{"compound": "tantalum pentoxide", "space_group": "No. 65", "method": "PBEsol", "unit cell volume [Å³]": 193.5, "number of atoms in the cell": 14, "volume per atom [Å³]": 13.82}
{"compound": "Ag3Pt2Cu3", "space_group": "No. 12", "method": "EAM (force field)", "cell volume (Z = 2) [Å³]": 229.6}
{"compound": "BiMg32Nb15O72", "space_group": "P3", "method": "r2SCAN", "unit cell volume (Z = 1) [Å³]": 1297}
{"compound": "chalcopyrite MgSnAs2", "method": "r2SCAN", "cell volume V (16 atoms) [Å³]": 442.5}
{"compound": "MgZrIrTl", "space_group": "No. 216", "method": "PET-OMat-S (machine-learned potential)", "cell volume [Å³]": 297.9, "number of atoms in the cell": 16}
{"compound": "Ga7N3As3Sb", "space_group": "Imm2", "method": "PET-MAD-S 1.6 (machine-learned potential)", "conventional cell volume [Å³]": 500.8, "number of formula units Z": 2}
{"compound": "PbSi3", "space_group": "No. 115", "method": "r2SCAN", "unit-cell volume [Å³]": 97.17, "number of formula units Z": 1}
{"compound": "AgTe", "space_group": "Fm-3m", "method": "r2SCAN+rVV10", "volume of the conventional unit cell (Z = 4) [Å³]": 193.8}
{"compound": "BaAgF6", "space_group": "No. 166", "method": "PET-MAD-S 1.6 (machine-learned potential)", "unit cell volume (hexagonal axes) [Å³]": 353.9, "number of atoms in the cell": 24, "volume per atom [Å³]": 14.74}
{"compound": "TiSnO4", "space_group": "No. 51", "method": "PBE", "unit-cell volume (12 atoms) [Å³]": 325.1}
{"compound": "Ga5SbSe2Te7", "space_group": "No. 156", "method": "rVV10", "volume of the unit cell [Å³]": 418.3, "number of formula units Z": 1}
{"compound": "Li3Sb", "space_group": "Fm-3m", "method": "HSE06", "cell volume [Å³]": 276.8, "number of atoms in the cell": 16}
{"compound": "PbCdTe2", "space_group": "No. 160", "method": "MACE-MPA-0+D3(BJ) (machine-learned potential)", "remark": "doubtful: it relaxed to a cell whose proportions differ from the given one's by over 8%", "unit-cell volume (hexagonal axes, Z = 3) [Å³]": 441.9}
{"compound": "Ni31B30", "space_group": "No. 12", "method": "r2SCAN", "unit cell volume (Z = 2) [Å³]": 998.0, "volume per atom [Å³]": 8.180}
{"compound": "Cu2HPSe4", "space_group": "No. 1", "method": "r2SCAN", "cell volume V (8 atoms) [Å³]": 158.7}
{"compound": "C6H4ClNO", "space_group": "No. 4", "method": "rVV10", "unit cell volume [Å³]": 296.8, "number of atoms in the cell": 26}
{"compound": "ordered In0.5Ga0.5Se", "space_group": "No. 6", "method": "CHGNet 0.3.0+D3(BJ) (machine-learned potential)", "unit cell volume [Å³]": 207.8, "number of atoms in the cell": 8}
{"compound": "Zr3CuAl3Si2", "space_group": "No. 189", "method": "PBEsol", "unit cell volume [Å³]": 146.7, "number of atoms in the cell": 9}
{"compound": "Cu6MgOF11", "space_group": "No. 1", "method": "r2SCAN+U", "conventional cell volume (Z = 1) [Å³]": 219.3}
{"compound": "LiLuNiSn", "space_group": "F-43m", "method": "HISS+SOC", "unit cell volume [Å³]": 263.6, "number of atoms in the cell": 16}
{"compound": "Rb2PuSe3", "space_group": "No. 12", "method": "r2SCAN+rVV10", "volume of the unit cell [Å³]": 791.5, "number of atoms in the cell": 24}
{"compound": "La2MnZrO6", "space_group": "No. 14", "method": "r2SCAN+U", "cell volume (Z = 2) [Å³]": 276.0, "volume per atom [Å³]": 13.80}
{"compound": "CsCuS4", "space_group": "P212121", "method": "HSE06", "cell volume V (24 atoms) [Å³]": 670.1}
{"compound": "rock salt barium telluride", "method": "PBE", "cell volume (Z = 4) [Å³]": 352.6, "volume per atom [Å³]": 44.07}